DFT results

O3ScY in C2/m / MACE-MPA-0+D3(BJ) (machine-learned potential) / cell volume V 247.7 Å³ / number of formula units Z 4 / volume per atom 12.39 Å³
CuNb6Ni2Pt3 in C2/m / hybrid DFT (HSE06) / cell volume V (24 atoms) 363.4 Å³
Ba2GeMg2Si in Pmc2_1 / DFT-PBEsol / cell volume V (12 atoms) 323.5 Å³
Ba2Ni in R-3m / r2SCAN+rVV10 / cell volume V (hexagonal axes, Z = 3) 372.7 Å³
As2SrTl2 in C2/m / DFT-PBEsol / cell volume V (Z = 2) 294.2 Å³
Ba3PbS4 in Pm-3m / optB88-vdW / cell volume V (Z = 1) 258.5 Å³
epsilon-FeHO2 / r2SCAN+U+rVV10 / cell volume V (8 atoms) 65.92 Å³
AlAsInP in P3m1 / PET-MAD-S 1.6+D3(BJ) (machine-learned potential) / cell volume V 95.77 Å³ / number of formula units Z 1 / volume per atom 23.94 Å³
AuBaGe3 in I4mm / DFT (LDA) / cell volume V 216.5 Å³ / number of atoms in the cell 10 / volume per atom 21.65 Å³
CdO5Zn4 in C2/m / hybrid DFT (HSE06) / cell volume V (20 atoms) 208.8 Å³ / volume per atom 10.44 Å³
BaF6Ge in R-3m / DFT-PBE / cell volume V (hexagonal axes) 350.2 Å³ / number of formula units Z 3
Nb2O5 in I4/mmm / RPBE / cell volume V 272.5 Å³ / number of atoms in the cell 14 / volume per atom 19.46 Å³
Na2O3Pd in C2/m / DFT-PBEsol / cell volume V 265.5 Å³ / number of formula units Z 4
Be2Se5Zn3 in R3m / r2SCAN+D4 / cell volume V (hexagonal axes, 30 atoms) 609.6 Å³ / volume per atom 20.32 Å³
Ga2AlBAs4 in Cm / PET-OMat-S (machine-learned potential) / cell volume V (16 atoms) 336.0 Å³ / volume per atom 21.00 Å³
VNiSi in F-43m / MACE-MPA-0 (machine-learned potential) / cell volume V 164.6 Å³ / number of formula units Z 4
ZrHfO4 in I-4m2 / DFT-PBEsol / cell volume V 167.9 Å³ / number of formula units Z 2 / volume per atom 13.99 Å³
N2Rb2Se in C2/c / r2SCAN+rVV10 / cell volume V (Z = 4) 527.2 Å³
GeHfRh in P-62m / DFT-PBE / cell volume V (9 atoms) 150.1 Å³ / volume per atom 16.68 Å³
TiNi6Al3 in P21/m / DFT (r2SCAN) / cell volume V (20 atoms) 234.0 Å³ / volume per atom 11.70 Å³
ScTi2SnC in P4/mmm / DFT (r2SCAN) / cell volume V 81.55 Å³ / number of formula units Z 1
Ga3Te4 in Fd-3m / DFT (LDA) / cell volume V 1557 Å³ / number of atoms in the cell 56
N2TiZr in P-6 / PET-MAD-S 1.6 (machine-learned potential) / cell volume V (12 atoms) 141.9 Å³
B3 AlSb / TPSS / cell volume V (8 atoms) 239.2 Å³ / volume per atom 29.91 Å³
AuCuGe2La2 in P3m1 / AM05 / cell volume V (Z = 1) 133.0 Å³
AlInP2 in P-4m2 / PET-OMAD-S (machine-learned potential) / cell volume V 182.3 Å³ / number of atoms in the cell 8 / volume per atom 22.79 Å³
B2MgNi2 in I4/mmm / DFT (LDA) / cell volume V 94.68 Å³ / number of atoms in the cell 10
Si6TaW2 in Fmmm / r2SCAN+SOC / cell volume V (Z = 4) 494.8 Å³
CoCu6Ni in P-6m2 / PET-OMat-S (machine-learned potential) / cell volume V 92.19 Å³ / number of atoms in the cell 8
AgAuCd2 in Fm-3m / DFT (r2SCAN) / cell volume V 299.5 Å³ / number of atoms in the cell 16
Al2Mg2Y in I4/mmm / DFT (r2SCAN) / cell volume V 224.5 Å³ / number of atoms in the cell 10 / volume per atom 22.45 Å³
B2O6SnTi in R-3 / DFT-PBEsol / cell volume V (hexagonal axes, Z = 3) 330.1 Å³